Simulation summary

When monoclinic Fe1 Mn1 Te4 (space group C2/m) is calculated with r2SCAN+rVV10, the volume of the unit cell is 306.0 Å³ and the number of atoms in the cell is 12.
When hexagonal N6 Nb5 V1 (space group P-6m2) is calculated with PET-OMAD-S (machine-learned potential), the volume of the unit cell is 121.4 Å³, the number of formula units Z is 1 and the volume per atom is 10.12 Å³.
When monoclinic Br6 In3 Rb1 Tl2 (space group C2/m) is calculated with r2SCAN+rVV10, the volume of the unit cell (Z = 2) is 869.8 Å³.
When hcp Zn is calculated with PBE, the volume of the unit cell is 28.71 Å³ and the number of atoms in the cell is 2.
We ran PBEsol on monoclinic O3 Ru2 (space group C2/c) and found that its volume of the unit cell is 205.1 Å³, its number of atoms in the cell is 20 and its volume per atom is 10.26 Å³.
When monoclinic ordered PdTe0.5Se1.5 (space group P2_1) is calculated with PET-OMat-S (machine-learned potential), the volume of the unit cell (12 atoms) is 261.4 Å³.
We ran r2SCAN on tetragonal Bi3 Cs1 Mg4 (space group P4/mmm) and found that its volume of the unit cell is 271.3 Å³ and its number of formula units Z is 1.
We ran r2SCAN+rVV10 on monoclinic Mo2 O7 Zr1 (space group P2_1/c) and found that its volume of the unit cell is 463.6 Å³ and its number of formula units Z is 4.
We ran SevenNet-l3i5 (machine-learned potential) on GaAl5N6 (space group P31m) and found that its volume of the unit cell (12 atoms) is 129.6 Å³.
When tetragonal Bi2 O2 Te1 (space group I4/mmm) is calculated with TPSS, the volume of the unit cell (10 atoms) is 203.5 Å³.
When trigonal C2 Ta1 Ti1 (space group P-3m1) is calculated with PBEsol, the volume of the unit cell is 125.4 Å³ and the number of formula units Z is 3.
We ran SevenNet-l3i5 (machine-learned potential) on SrNbO3 (space group Imma) and found that its volume of the unit cell (20 atoms) is 271.6 Å³.
When monoclinic K3 Na1 Te6 Zr2 (space group C2/m) is calculated with r2SCAN+rVV10, the volume of the unit cell is 798.7 Å³ and the number of atoms in the cell is 24.
When SiO2 (space group P21) is calculated with PET-OMAD-S (machine-learned potential), the volume of the unit cell (Z = 4) is 184.0 Å³.
When monoclinic C16H14AuI3N2S4 (space group P2_1/m) is calculated with r2SCAN+rVV10, the volume of the unit cell is 1099 Å³ and the number of formula units Z is 2.
We ran r2SCAN on tetragonal Hg1 O1 Te2 Ti2 (space group P4/mmm) and found that its volume of the unit cell (6 atoms) is 149.3 Å³ and its volume per atom is 24.88 Å³.